First-principles data

compound, space group, theory, intensity reflection coefficient at 450 nm [%], intensity reflection coefficient at 550 nm [%], intensity reflection coefficient at 633 nm [%], intensity reflection coefficient at 650 nm [%]
DyAl3, R-3m, r²SCAN, 63, 59, 58, 58
InRu₂Si, #123, r²SCAN, 47, 47, 41, 40
Cd₂GdYb, #225, r²SCAN, 50, 53, 49, 49
In₃MgSn₃, #148, r²SCAN, 88, 87, 87, 87
Ni5ZnGa2, I4/mmm, r²SCAN, 48, 55, 59, 60
Al₈Ir₂Pd, #71, r²SCAN, 48, 54, 56, 56
Ti5GaAl2, I4/mmm, r²SCAN, 53, 50, 54, 55
Ag₄Ga₃La₂Mg, #115, r²SCAN, 45, 54, 56, 56
Y2Cu2Ag, Cmmm, r²SCAN, 41, 50, 64, 67
AsCSb₂Zr₄, #164, r²SCAN, 46, 51, 55, 54
In₂Mg₇Rh₂, #71, r²SCAN, 61, 58, 57, 58
LaPt₄Rh, #65, r²SCAN, 60, 61, 64, 64